{"formula": "Ba3Sc4O9", "sg": "R-3", "xc": "r2SCAN meta-GGA", "Ba 5p PDOS per atom integrated over occupied states": 5.9, "occupied Ba 5p band centre relative to the VBM [eV]": -10.82, "Sc 3d PDOS per atom integrated over occupied states": 1.3, "occupied Sc 3d band centre relative to the VBM [eV]": -2.15, "O 2p PDOS per atom integrated over occupied states": 5.1, "occupied O 2p band centre relative to the VBM [eV]": -1.59}
{"formula": "YO₂", "sg": "P1̄, no. 2", "case": "at 300 K", "xc": "r2SCAN meta-GGA", "percentage ratio of third-order to harmonic forces under classical thermal sampling": 16, "four-phonon percentage of the total scattering rate of heat-carrying phonons": 14, "Wigner coherence term as a percentage of total κL": 6}
{"formula": "CaAg₂SnSe₄", "sg": "Imma, no. 74", "xc": "r2SCAN meta-GGA", "interband contribution to ε2 at 0.5 eV": 14, "interband contribution to ε2 at 0.75 eV": 7.9, "interband contribution to ε2 at 1 eV": 5.0, "interband contribution to ε2 at 1.25 eV": 4.5, "interband contribution to ε2 at 1.5 eV": 3.8, "interband contribution to ε2 at 2 eV": 5.9}
{"formula": "ZrPbO4", "sg": "I41md", "xc": "MACE-MPA-0 (machine-learned potential)", "lowest zone-center optical phonon frequency (negative if imaginary) [cm⁻¹]": 59.10}
{"formula": "Ni3ZnSi5", "sg": "C2/c", "xc": "r2SCAN meta-GGA", "electronic DOS at the Fermi energy [per eV per atom]": 0.22}
{"formula": "Mo₃Cu", "sg": "Pm3̄n, no. 223", "xc": "PET-OMAD-S (machine-learned potential)", "V/N [Å^3/atom]": 14.3}
{"formula": "MgPt₈", "sg": "I4/mmm, no. 139", "case": "(110) surface, 5.9 Å film", "xc": "DFT (PBEsol)", "vacuum work function [eV]": 5.60}
{"formula": "Fe2RhAl4", "sg": "P2/m", "xc": "r2SCAN meta-GGA", "C46 [GPa]": 3.6}
{"formula": "Ba3Hf2TiO9", "sg": "P-3m1", "case": "electrons", "xc": "HSE06+SOC", "Seebeck coefficient at 600 K and a carrier concentration of 1e+18 cm⁻³ [uV/K]": -695, "Seebeck coefficient at 600 K and a carrier concentration of 1e+19 cm⁻³ [uV/K]": -497, "Seebeck coefficient at 600 K and a carrier concentration of 1e+20 cm⁻³ [uV/K]": -304, "Seebeck coefficient at 600 K and a carrier concentration of 1e+21 cm⁻³ [uV/K]": -137}
{"formula": "Pd3Cd2", "sg": "I4/mmm", "xc": "DFT (PBEsol)", "formation enthalpy [eV atom⁻¹]": -0.35}
{"formula": "Rb3PCl6", "sg": "P21/c", "xc": "r2SCAN+rVV10", "mean atoms-in-molecules (AIM) basin volume for Rb [Å^3]": 28.2, "mean atoms-in-molecules (AIM) basin volume for P [Å^3]": 12.4, "mean atoms-in-molecules (AIM) basin volume for Cl [Å^3]": 33.9}
{"formula": "TiMn₆Sn₆", "sg": "P6/mmm, no. 191", "xc": "r2SCAN meta-GGA", "average Ti Bader charge [e]": 1.20, "average Mn Bader charge [e]": 0.28, "average Sn Bader charge [e]": -0.48}
{"formula": "Ca8Ga2Sn", "sg": "C2/m", "xc": "r2SCAN meta-GGA", "bulk modulus [GPa]": 27}
{"formula": "TiAl(101) on Al2O3(01−12) (corundum structure)", "xc": "r2SCAN+rVV10 with HSE06 band edges", "n-SBH [eV]": 3.46}
{"formula": "Rh₂Au", "sg": "P3̄m1, no. 164", "case": "(011̄4) surface", "xc": "r2SCAN meta-GGA", "vacuum work function [eV]": 4.78}
{"formula": "TbRhSi3", "sg": "I4mm", "case": "electrons", "xc": "HSE06 hybrid DFT", "Seebeck coefficient at 600 K and a carrier concentration of 1e+18 cm⁻³ [uV/K]": 3, "Seebeck coefficient at 600 K and a carrier concentration of 1e+19 cm⁻³ [uV/K]": 3, "Seebeck coefficient at 600 K and a carrier concentration of 1e+20 cm⁻³ [uV/K]": 3, "Seebeck coefficient at 600 K and a carrier concentration of 1e+21 cm⁻³ [uV/K]": 4}